When Ni2B (I4/mcm) is calculated with r2SCAN-L, the volume of the conventional unit cell (12 atoms) is 104.5 Å³.
We ran r2SCAN on Zr3Ti2PtSn3 (P63/mcm) and found that its volume of the conventional unit cell is 370.1 Å³ and its number of formula units Z is 2.
We ran r2SCAN on D022 hafnium trialuminide and found that its volume of the conventional unit cell is 136.2 Å³ and its number of atoms in the cell is 8.
When Li6Mg4O7 (R-3m) is calculated with r2SCAN, the volume of the conventional unit cell (hexagonal axes) is 434.0 Å³ and the number of atoms in the cell is 51.
We ran r2SCAN+rVV10 on CdPd2Te6 (R-3) and found that its volume of the conventional unit cell (hexagonal axes, Z = 3) is 701.2 Å³ and its volume per atom is 25.97 Å³.
When MnGaSi (Pnma) is calculated with r2SCAN, the volume of the conventional unit cell (Z = 4) is 144.8 Å³ and the volume per atom is 12.07 Å³.
We ran r2SCAN+rVV10 on ordered W0.6Mo0.4O3 (P21/m) and found that its volume of the conventional unit cell (40 atoms) is 491.2 Å³.
We ran PBEsol on hafnium disilicide (Fddd) and found that its volume of the conventional unit cell (24 atoms) is 377.3 Å³.